Simulation summary

MgRhF6 in R-3, (0001) surface, ending in Mg over 3 F; r²SCAN; work function: 8.51 eV
monoclinic CoGe2(100) slab in C2/m, no. 12, 3.6 Å slab; HISS (remark: doubtful); work function: 3.96 eV